Computed values

LaCoSn6 in P4/mmm / PET-OMat-S (machine-learned potential) / cell volume V (Z = 1) 215.0 Å³
fluorite-type lanthanum dihydride in Fm-3m, No. 225 / PBEsol / volume of the conventional unit cell 174.9 Å³ / number of atoms in the cell 12